Simulation summary

Q: What does rev-vdW-DF2 give for CuSc2AlO5 in P3m1?
A: The ΔE_f is -2.74 eV per atom.

Q: What does r²SCAN shifted to the HSE06 gap give for LiPrC2O6 in C2/c (remark: 4f levels left out)?
A: The direct absorption edge (α = 1 μm⁻¹) is 7.01 eV, the calculated absorption threshold measured from the band-gap energy is 0.24 eV, the direct absorption edge (α = 10 μm⁻¹) is 7.57 eV, the α_dir(589 nm) is 0.00 per μm and the η_max of an ideal 0.5 μm thick solar cell (direct transitions only) is 0.0 %.